Calculated properties

Q: What does the study of adsorption in HSE06 (starting from r²SCAN's structures) give for tetragonal Zr6Ru4In3 (001) in I4/mmm?
A: The adsorption energy of H by HSE06 is -0.09 eV.

Q: What does r²SCAN give for orthorhombic Sc4PtAu3 in Pmm2 (remark: metallic, and in good metals electrons carry most of the heat)?
A: The bulk over shear modulus is 5.75, the longitudinal sound speed is 3.67 km/s, the transverse sound speed is 1.38 km/s, the mean sound speed is 1.57 km/s, the Debye temperature is 173 K and the minimum lattice thermal conductivity is 0.49 W/(m K).

Task: estimate the r²SCAN+rVV10 with HSE06 band edges result for the Te vacancy (V_Te) in rhombohedral Bi2GeTe4 in R-3m (direct coordinates 0 0 0.13, Wyckoff symbol 6c) (remark: further charges may be stable).
Answer: zero phonon line (electron capture at charge -1) 0.69 eV, relaxation energy (electron capture at charge -1) 0.39 eV, mean phonon energy (electron capture at charge -1) 6 meV, lower bound on the Huang Rhys factor (electron capture at charge -1) 61.5 and classical barrier to nonradiative capture (electron capture at charge -1) 0.06 eV

Q: What does r²SCAN+rVV10 give for triclinic C17H15BrN2O2 in P-1?
A: The mean Bader charge (C) is 0.24 e, the mean Bader charge (H) is 0.06 e, the mean Bader charge (O) is -1.16 e, the mean Bader charge (N) is -1.32 e and the mean Bader charge (Br) is -0.06 e.

Task: estimate the HSE06 result for C11H17CdCl2N3 in P-1.
Answer: calculated band gap 3.6 eV

Q: What does r²SCAN+U+rVV10 give for monoclinic FrTiI3 in C2/m?
A: The sizes of spin moments (with spin-orbit coupling, Ti) is 1.69 μB.

Task: estimate the r²SCAN result for tetragonal Fe6CoRh in P4/mmm.
Answer: unscreened plasma energy of free electrons 5.42 eV, lowest plasmon 15.12 eV, plasmonic quality −ε1/ε2 at 633 nm 0.14, sunlight absorbed by an opaque piece 37 %, daylight through a 10 nm film 21 % and width of hyperbolic range 0.00 eV

Task: estimate the r²SCAN+U result for orthorhombic LiCoCrO4 in Imma.
Answer: density 4.49 g/cm³ and energy above competing phases 95 meV/atom

Task: estimate the r²SCAN result for orthorhombic Sc5Ta in Amm2.
Answer: field gradient Vzz (Ta) -16.1 ×10²¹ V/m², field gradient's asymmetry (Ta) 0.23, quadrupole coupling size (Ta) 1236 MHz and highest NQR line (Ta) 264 MHz

Q: What does r²SCAN give for rhombohedral Ag2GaAl4 in R-3m?
A: The wavelength (dip in reflectance) is 570 nm and the reflectance (dip in reflectance) is 77 %.

Q: What does r²SCAN give for orthorhombic MnAuZn3 in Cmcm?
A: The resistivity times mean free path along worst axis is 23.1 ×10⁻¹⁶ Ω m².

Q: What does r²SCAN give for tetragonal Ru3Si in P4/mmm?
A: The density is 10.59 g/cm³, the energy above competing phases is 76 meV/atom, the cohesive energy is 6.14 eV/atom and the states at Fermi level is 0.61 per eV per atom.